## Ba<sub>3</sub>LaO<sub>4</sub> (R-3m, rhombohedral)
r2SCAN+rVV10 results
net magnetic moment μ: 0.0 μB per atom

## MgCoSn2V3(PO4)6 (P1)
r2SCAN+U results
net magnetic moment μ: 0.1 μB per atom

## MgHg<sub>4</sub>Te<sub>5</sub> (P3m1, trigonal)
r2SCAN+rVV10 results
net magnetic moment μ: 0.0 μB per atom

## orthorhombic GeS (Pnma, orthorhombic)
rev-vdW-DF2 results
net magnetic moment μ: 0.0 μB per atom

## FePd6Sb (P4/mmm)
PBEsol results
net magnetic moment μ: 0.6 μB per atom

## Ti4NbCo5 (P4/mmm), at 3 GPa
r2SCAN results
net magnetic moment μ: 0.5 μB per atom

## V<sub>2</sub>OH<sub>2</sub>F<sub>2</sub> (C2/c, monoclinic), +3.6% shear strain between [010] and [001]
TASK results
net magnetic moment μ: 0.6 μB per atom

## KIrAsO<sub>6</sub> (P312, trigonal)
r2SCAN results
net magnetic moment μ: 0.0 μB per atom

## herzenbergite (SnS)
optB86b-vdW results
net magnetic moment μ: 0.0 μB per atom

## Cs<sub>3</sub>Y<sub>2</sub>PuSe<sub>6</sub> (C2/m, monoclinic)
r2SCAN+rVV10 results
net magnetic moment μ: 0.4 μB per atom

## RuCo3Ag (R3m), on the lattice of RuCo3Cu
PBEsol results
net magnetic moment μ: 0.9 μB per atom

## NaVF<sub>4</sub> (P2<sub>1</sub>/c, monoclinic)
r2SCAN+U results
net magnetic moment μ: 0.0 μB per atom